Calculated properties

Q: What does HSE06 give for V_O in antipolar orthorhombic HfO2 (8c lattice site at (0.0, 0.02, 0.74) in reduced coordinates) (remark: further charges may be stable)?
A: The (+2/+1) thermodynamic transition level above the valence band edge is 3.90 eV, the (+2/+1) thermodynamic transition level below the conduction band edge is 2.07 eV, the (+1/0) thermodynamic transition level above the valence band edge is 3.94 eV, the (+1/0) thermodynamic transition level below the conduction band edge is 2.03 eV, the (0/-1) thermodynamic transition level above the valence band edge is 5.52 eV and the (0/-1) thermodynamic transition level below the conduction band edge is 0.45 eV.

Task: estimate the HSE06 result for interstitial H in LiTaO3 (Pnma).
Answer: (+1/-1) thermodynamic transition level above the valence band edge 3.84 eV and (+1/-1) thermodynamic transition level below the conduction band edge 0.40 eV

Q: What does r²SCAN give for Au_Al in a-AlN (site average) (remark: the same calculation in HSE06 failed its lab check in oxides; a learned potential made the glass)?
A: The (+1/0) thermodynamic transition level above the valence band edge is 0.10 eV, the (0/-1) thermodynamic transition level above the valence band edge is 0.79 eV, the (-1/-2) thermodynamic transition level above the valence band edge is 1.19 eV and the (0/-2) thermodynamic transition level above the valence band edge is 0.99 eV.

Q: What does HSE06 give for V_O in double perovskite Ba2InO6Ta (remark: further charges may be stable)?
A: The (+2/+1) thermodynamic transition level above the valence band edge is 3.01 eV, the (+2/+1) thermodynamic transition level below the conduction band edge is 2.87 eV, the (+1/0) thermodynamic transition level above the valence band edge is 3.03 eV, the (+1/0) thermodynamic transition level below the conduction band edge is 2.85 eV, the (0/-1) thermodynamic transition level above the valence band edge is 5.08 eV and the (0/-1) thermodynamic transition level below the conduction band edge is 0.80 eV.

Q: What does HSE06 give for Pm on Ca's site in CaLu2O4 (Pnma) (remark: 4f levels left out)?
A: The (+1/0) thermodynamic transition level above the valence band edge is 4.91 eV, the (+1/0) thermodynamic transition level below the conduction band edge is 0.43 eV, the (0/-1) thermodynamic transition level above the valence band edge is 5.15 eV and the (0/-1) thermodynamic transition level below the conduction band edge is 0.20 eV.

Task: estimate the r2SCAN with HSE06 band edges result for Zn_As in orthorhombic As3LaZn3 (Pnma) (4c lattice site at (0.14, 0.25, 0.57) in reduced coordinates).
Answer: (+1/0) thermodynamic transition level above the valence band edge 0.35 eV and (+1/0) thermodynamic transition level below the conduction band edge 0.09 eV

Task: estimate the r2SCAN with HSE06 band edges result for N on O's site in La2SiO5 (C2/c) (site 8f at 0.12 0.22 0.31).
Answer: (+1/0) thermodynamic transition level above the valence band edge 1.29 eV, (+1/0) thermodynamic transition level below the conduction band edge 4.99 eV, (0/-1) thermodynamic transition level above the valence band edge 2.21 eV and (0/-1) thermodynamic transition level below the conduction band edge 4.07 eV

Q: What does r2SCAN with HSE06 band edges give for interstitial Pd in Nb2Pd3Se8 (Pbam) (remark: further charges may be stable)?
A: The (+1/0) thermodynamic transition level above the valence band edge is 0.19 eV and the (+1/0) thermodynamic transition level below the conduction band edge is 0.81 eV.

Task: estimate the r2SCAN with HSE06 band edges result for Mg_i in orthorhombic MgSiSr (Pnma) (remark: further charges may be stable).
Answer: (+2/+1) thermodynamic transition level above the valence band edge 0.32 eV, (+2/+1) thermodynamic transition level below the conduction band edge 0.03 eV, (+1/0) thermodynamic transition level above the valence band edge 0.35 eV and (+1/0) thermodynamic transition level below the conduction band edge 0.01 eV

Task: estimate the r2SCAN with HSE06 band edges result for Si vacancy in LiAlSi2O6 (C2/c) (remark: further charges may be stable).
Answer: (-3/-4) thermodynamic transition level above the valence band edge 3.99 eV and (-3/-4) thermodynamic transition level below the conduction band edge 3.55 eV

Q: What does DD-RSH-CAM give for F vacancy in CaMg(AsO4)F (C2/c)?
A: The (+1/-1) thermodynamic transition level above the valence band edge is 6.09 eV and the (+1/-1) thermodynamic transition level below the conduction band edge is 2.75 eV.

Task: estimate the r2SCAN with HSE06 band edges result for H_i in B1 CaO.
Answer: (+1/-1) thermodynamic transition level above the valence band edge 3.64 eV and (+1/-1) thermodynamic transition level below the conduction band edge 1.67 eV

Task: estimate the r2SCAN with HSE06 band edges result for Ba_i in triclinic Ba4N4Ti (P-1) (remark: further charges may be stable).
Answer: (+2/+1) thermodynamic transition level above the valence band edge 0.99 eV and (+2/+1) thermodynamic transition level below the conduction band edge 0.68 eV

Task: estimate the r2SCAN with HSE06 band edges result for C_P in cubic Mg3P8Si6 (P4_332) (8c lattice site at (0.35, 0.35, 0.35) in reduced coordinates).
Answer: (+1/0) thermodynamic transition level above the valence band edge 0.67 eV, (+1/0) thermodynamic transition level below the conduction band edge 2.02 eV, (0/-1) thermodynamic transition level above the valence band edge 0.69 eV and (0/-1) thermodynamic transition level below the conduction band edge 2.00 eV

Task: estimate the r2SCAN with HSE06 band edges result for Eu_Zn in thortveitite-type O7P2Zn2.
Answer: (+1/0) thermodynamic transition level above the valence band edge 3.36 eV and (+1/0) thermodynamic transition level below the conduction band edge 2.57 eV

Q: What does r2SCAN+rVV10 with HSE06 band edges give for N on Se's site in HgCd2Te2Se (Cmc21)?
A: The (0/-1) thermodynamic transition level above the valence band edge is 0.03 eV and the (0/-1) thermodynamic transition level below the conduction band edge is 0.98 eV.